Calculated properties

Crystal	Symmetry	System	Theory	Remark	Result
CeHf3O8	P1, no. 1	substitutional Al impurity at the Hf site, site 1a: 0.48 0.51 0.95	HSE	-	transition level above valence band (+3/-1) 1.13 eV; transition level below conduction band (+3/-1) 2.53 eV
YScO2Se	P21/m	O vacancy, site 2e at 0.97 0.25 0.1	DD-RSH-CAM	further charges may be stable	transition level above valence band (+2/+1) 2.29 eV; transition level below conduction band (+2/+1) 1.54 eV; transition level above valence band (+1/0) 2.64 eV; transition level below conduction band (+1/0) 1.19 eV
CaAg2O4	I41/a, no. 88	Ca monovacancy	HSE	-	transition level above valence band (+3/+2) 0.62 eV; transition level below conduction band (+3/+2) 1.86 eV; transition level above valence band (-1/-2) 1.39 eV; transition level below conduction band (-1/-2) 1.09 eV
Sr3InRhO6	R-3c, no. 167	substitutional Mg impurity at the In site	r²SCAN with HSE06 band edges	further charges may be stable	transition level above valence band (0/-1) 0.96 eV; transition level below conduction band (0/-1) 2.36 eV